Compound	Space group	Case	Method	Remark	Result	measured
monoclinic Y(CN2)F	P21/m	Mg substitutional on Y	r²SCAN with HSE06 band edges	further charges may be stable	transition level above valence band (0/-1) 0.87 eV; transition level below conduction band (0/-1) 3.69 eV	-
fluorite TbO2	Fm-3m	4f electrons in the valence	r²SCAN0	-	spin moment of Tb 6.71 μB	ordered moment = 6.25 μB (for Tb)